* VNi in Pm-3m: r2SCAN+rVV10 unit cell volume 24.51 Å³, number of formula units Z 1
* Ba2H3Br in P-3m1: r2SCAN meta-GGA unit cell volume (Z = 1) 131.1 Å³
* NbCo4Al3Ge in R3m: r2SCAN meta-GGA unit cell volume (hexagonal axes, Z = 3) 345.6 Å³
* V4C2AsSe in P-6m2: r2SCAN+rVV10 unit cell volume 95.07 Å³, number of atoms in the cell 8, volume per atom 11.88 Å³
* chalcopyrite MgSiP2 in I-42d: WC unit cell volume 335.5 Å³, number of atoms in the cell 16
* Ti2SiGeO8 in I-4m2: SCAN+rVV10 unit cell volume 240.8 Å³, number of formula units Z 2
* GaPdBa in P-6m2: SevenNet-l3i5 (machine-learned potential) unit cell volume (3 atoms) 84.78 Å³
* GaAuY in C2/m: SevenNet-0 (machine-learned potential) unit cell volume 253.8 Å³, number of formula units Z 4
* PaBiSrO2 in I4mm: r2SCAN meta-GGA unit cell volume (10 atoms) 210.7 Å³, volume per atom 21.07 Å³
* Zr2SnTiO8 in I-42m: DFT (PBE) unit cell volume 272.4 Å³, number of atoms in the cell 24, volume per atom 11.35 Å³
* cryolite-type YNa3Cl6: r2SCAN+rVV10 unit cell volume 486.2 Å³, number of atoms in the cell 20, volume per atom 24.31 Å³
* HoSCl in Pmmn: CHGNet 0.3.0+D3(BJ) (machine-learned potential) unit cell volume 155.1 Å³, number of formula units Z 2
* CoAgO4 in Amm2: DFT (PBEsol) unit cell volume (Z = 2) 125.0 Å³
* Zn2Ag in P-3m1: PET-OMat-S (machine-learned potential) unit cell volume 48.21 Å³, number of atoms in the cell 3, volume per atom 16.07 Å³
* SnAl2BaO6 in P4/mmm: DFT (PBE) unit cell volume 111.3 Å³, number of formula units Z 1
* Bi2ZnTiO6 in Pc: r2SCAN meta-GGA unit cell volume 274.8 Å³, number of atoms in the cell 20